Computed values

SrPo (Fm-3m, #225) (300 K) was studied in r²SCAN+rVV10, where its median free path (heat carriers) equals 33 nm, its median speed (heat carriers) equals 1.5 km/s and its median lifetime (heat carriers) equals 20 ps. Within HSE06 + SOC, electrons as charge carriers in orthorhombic LaInO3 (Pnma, #62) is found to have a highest power factor over relaxation time (300 K) of 2.7 ×10¹⁰ W/(m K² s), a highest power factor over relaxation time (600 K) of 7.6 ×10¹⁰ W/(m K² s) and a highest power factor over relaxation time (900 K) of 14 ×10¹⁰ W/(m K² s). Within PBE0, Cs2Ga2As2O (C2/m) is found to have a lowest optical phonon at the zone centre (negative if imaginary) of 47.00 cm⁻¹. MnFeNi2B4 (Pmm2, #25) was studied in DFT (r2SCAN), where its density equals 6.99 g/cm³, its cohesive energy equals 5.53 eV/atom and its states at Fermi level equals 0.341 per eV per atom.